{"formula": "yttrium oxyfluoride (0001) (R3̄m)/titanium aluminide (001) (P4/mmm)", "xc": "r2SCAN+rVV10", "remark": "an idealized interface; this method failed its lab check", "inverse interface capacitance with relaxed ions [m²/F]": -0.8, "added equivalent oxide thickness with relaxed ions [Å]": -0.3}
{"formula": "strontium hafnate (001) (Pnma)/monolayer tungsten diselenide", "xc": "r2SCAN+rVV10", "remark": "an idealized interface; this method failed its lab check", "inverse interface capacitance with relaxed ions [m²/F]": 5.4, "added equivalent oxide thickness with relaxed ions [Å]": 1.9}